Computed values

DFT-r2SCAN gives AuSbS2 [P3_121, No. 152] a unit-cell volume of 289.6 Å³, a number of atoms in the cell of 12 and a volume per atom of 24.13 Å³.
DFT-r2SCAN gives Sc6OsSi [Pm-3, No. 200] a unit-cell volume (8 atoms) of 161.3 Å³ and a volume per atom of 20.16 Å³.
r²SCAN+D3(BJ)-ATM predicts that Cs5AuBr4 [I4/mmm, No. 139] has a unit-cell volume of 954.7 Å³, a number of atoms in the cell of 20 and a volume per atom of 47.73 Å³.
DFT (LDA) predicts that KBrI2 [P63/mmc] has a unit-cell volume of 416.3 Å³ and a number of atoms in the cell of 8.
DFT-PBE predicts that antiperovskite Sc3InC [Pm-3m, No. 221] has a unit-cell volume of 94.16 Å³ and a number of formula units Z of 1.
DFT-PBE gives strontium bromoiodide [P4/nmm, No. 129] a unit-cell volume (Z = 2) of 234.8 Å³.
DFT-r2SCAN gives CuGaHfSe3 [Cmcm, No. 63] a unit-cell volume of 526.6 Å³, a number of atoms in the cell of 24 and a volume per atom of 21.94 Å³.
r²SCAN+rVV10 predicts that Fr4AmO4 [C2/m, No. 12] has a unit-cell volume (18 atoms) of 463.0 Å³.